Calculated properties

We ran r²SCAN+U on the (100) surface plane of cubic perovskite RbUO3 (on: cation) and found that its E_ads(CO) on a metal or metalloid ion is -0.45 eV.